HPbSeBr (space group C2/m) by DFT-LDA → volume of the unit cell 375.2 Å³, number of formula units Z 4
YRh$_3$Si$_2$ (space group P6/mmm) by PET-OMat-S (machine-learned potential) → volume of the unit cell 96.71 Å³, number of formula units Z 1
Sc$_4$Ga$_3$Si$_5$ (space group Cm) by GGA-PBEsol → volume of the unit cell (24 atoms) 401.3 Å³, volume per atom 16.72 Å³
AgAlZr$_2$O$_6$ (space group P4/mmm) by GGA-PBE → volume of the unit cell 133.2 Å³, number of atoms in the cell 10, volume per atom 13.32 Å³
calcium diazenide (CaN$_2$) (space group Pa$\bar{3}$) by r2SCAN+rVV10 → volume of the unit cell 170.5 Å³, number of atoms in the cell 12
HfZrS$_2$Se$_2$ (space group Cm) by optB88-vdW → volume of the unit cell 290.5 Å³, number of atoms in the cell 12
Y$_3$Ge$_2$ (space group P4/mbm) by SevenNet-l3i5 (machine-learned potential) → volume of the unit cell 247.2 Å³, number of formula units Z 2
CdZnO$_2$ (space group C2/m) by GGA-PBEsol → volume of the unit cell (8 atoms) 90.72 Å³